compound & space group & functional & unit cell volume [Å³] & number of formula units Z \\
\hline
CsHS & P2$_{1}$/m & PET-OMat-S+D3(BJ) (machine-learned potential) & 180.3 & 2 \\